cubic SrCaAuP in #216
functional: BEEF-vdW
unit cell volume (Z = 4): 409.0 Å³

trigonal Ti3VAl2N2 in #156
functional: MACE-MPA-0 (machine-learned potential)
conventional cell volume (Z = 1): 102.5 Å³
volume per atom: 12.82 Å³

monoclinic Au2CuSn4 in #12
functional: PET-OMAD-S (machine-learned potential)
volume of the conventional unit cell: 308.8 Å³
number of atoms in the cell: 14

In4TaMoS4 in P-6m2
functional: rev-vdW-DF2
volume of the unit cell: 218.8 Å³
number of atoms in the cell: 10